DFT results

r2SCAN gives AgH3La (No. 221) a density ρ of 6.80 g/cm^3, a formation energy with respect to competing phases of 332 meV/atom, a cohesive energy of 2.98 eV/atom and a total density of states (TDOS) at E_F of 0.30 per eV per atom.
r2SCAN gives Cl2Hg3Se2 (No. 199) a density ρ of 7.12 g/cm^3, a formation energy with respect to competing phases of -56 meV/atom and a cohesive energy of 1.86 eV/atom. As measured, it has a density of 7.65 g/cm³ (cubic, X-ray density).
r2SCAN+rVV10 gives KUS2 (R-3m) a density ρ of 5.34 g/cm^3, a formation energy with respect to competing phases of -33 meV/atom, a cohesive energy of 5.05 eV/atom and a total density of states (TDOS) at E_F of 0.11 per eV per atom.
r2SCAN+rVV10 predicts that HgIBr (mercuric bromoiodide) (No. 4) has a density ρ of 5.93 g/cm^3 and a cohesive energy of 1.61 eV/atom.
r2SCAN predicts that B6Hf2Ni21 (No. 225) has a density ρ of 9.55 g/cm^3, a formation energy with respect to competing phases of -14 meV/atom, a cohesive energy of 5.47 eV/atom and a total density of states (TDOS) at E_F of 0.66 per eV per atom.
r2SCAN+U gives ordered Ba0.5Sr0.5Fe2O4 (No. 149) a density ρ of 4.34 g/cm^3 and a formation energy with respect to competing phases of 67 meV/atom.
r2SCAN+rVV10 gives Cl6Li3Tl (No. 5) a density ρ of 3.43 g/cm^3, a formation energy with respect to competing phases of 21 meV/atom and a cohesive energy of 3.14 eV/atom.
r2SCAN predicts that Ba2Pt4Si (I-4m2) has a density ρ of 10.30 g/cm^3, a cohesive energy of 5.34 eV/atom and a total density of states (TDOS) at E_F of 0.29 per eV per atom.
r2SCAN gives Co2H (No. 58) a density ρ of 8.49 g/cm^3, a formation energy with respect to competing phases of 67 meV/atom, a cohesive energy of 3.86 eV/atom and a total density of states (TDOS) at E_F of 0.51 per eV per atom.
r2SCAN predicts that EuNb2O6Rb (No. 225) has a density ρ of 6.57 g/cm^3, a formation energy with respect to competing phases of 9 meV/atom, a cohesive energy of 6.20 eV/atom and a total density of states (TDOS) at E_F of 0.23 per eV per atom.
r2SCAN gives CsRbTe (Pnma) a density ρ of 3.79 g/cm^3 and a cohesive energy of 2.42 eV/atom.
r2SCAN gives Na2ZnGaH2 (R3m) a density ρ of 3.01 g/cm^3, a cohesive energy of 2.01 eV/atom and a total density of states (TDOS) at E_F of 0.21 per eV per atom.